[DFT-PBEsol] CoFeGeRe (F-43m, No. 216): unit cell volume (Z = 4) = 196.1 Å³
[DFT-PBE] CaGePb (F-43m, No. 216): conventional cell volume = 372.3 Å³, number of atoms in the cell = 12
[DFT-r2SCAN] Cu3Ni2Rh2 (C2/m, No. 12): unit cell volume = 169.8 Å³, number of atoms in the cell = 14
[TM] OSe2Sr3 (P-3m1, No. 164): unit-cell volume = 152.8 Å³, number of formula units Z = 1
[DFT-r2SCAN] AlCr2Mn3 (P4/mmm, No. 123): unit-cell volume = 67.30 Å³, number of atoms in the cell = 6
[DFT-r2SCAN] Ag2K2S4Si (Fddd, No. 70): unit-cell volume = 1765 Å³, number of formula units Z = 8
[rev-vdW-DF2] ordered Sn0.5Ge0.5Se (Pmc21, No. 26): cell volume V = 203.7 Å³, number of atoms in the cell = 8, volume per atom = 25.46 Å³
[DFT-PBEsol] ordered IrGa0.2Al0.8 (P4/mmm, No. 123): conventional cell volume (10 atoms) = 134.4 Å³
[PBE+U] MnNaO4Sn (Cmcm, No. 63): unit cell volume = 368.8 Å³, number of atoms in the cell = 28
[SevenNet-l3i5 (machine-learned potential)] stishovite (SiO2) (P42/mnm): volume of the conventional unit cell = 48.25 Å³, number of formula units Z = 2
[DFT (LDA)] LaMg3 (Fm-3m, No. 225): unit cell volume (Z = 4) = 393.7 Å³, volume per atom = 24.60 Å³
[PBE+D3(BJ)] CdPbSSe (P-6m2, No. 187): unit-cell volume (8 atoms) = 257.9 Å³
[PET-MAD-S 1.6 (machine-learned potential)] NbW3 (P42/mmc, No. 131): volume of the conventional unit cell = 133.2 Å³, number of formula units Z = 2
[DFT-PBEsol] Pb2SnTiO6 (Pmm2): unit cell volume = 143.2 Å³, number of formula units Z = 1
[PET-MAD-S 1.6 (machine-learned potential)] zinc-blende zirconium monocarbide (F-43m, No. 216): volume of the unit cell = 131.5 Å³, number of formula units Z = 4, volume per atom = 16.44 Å³
[r2SCAN+U+rVV10] InTi2Cl6 (C2/m): unit cell volume = 493.9 Å³, number of formula units Z = 2
[DFT-r2SCAN] Mg2S3TeZn2 (Amm2, No. 38): cell volume = 374.4 Å³, number of formula units Z = 2
[DFT-PBEsol] Ag2Ba2Bi2S5Se (Pm, No. 6): conventional cell volume = 309.0 Å³, number of formula units Z = 1, volume per atom = 25.75 Å³
[DFT-PBE] Au5Pd (R32, No. 155): volume of the conventional unit cell (hexagonal axes, 18 atoms) = 315.9 Å³
[GFN1-xTB (tight binding)] In3P2As (P3m1): unit cell volume (6 atoms) = 162.2 Å³
[PET-OMAD-S (machine-learned potential)] BeMgO2 (Cm, No. 8): unit cell volume = 147.8 Å³, number of atoms in the cell = 16
[DFT-PBEsol] Sr2CaNbO6 (C2/m): cell volume V (20 atoms) = 282.8 Å³, volume per atom = 14.14 Å³
[DFT-PBEsol] Au2Ag7 (P-31m): unit-cell volume = 150.4 Å³, number of formula units Z = 1
[DFT-r2SCAN] SiV (Cmcm, No. 63): cell volume V (8 atoms) = 104.2 Å³, volume per atom = 13.02 Å³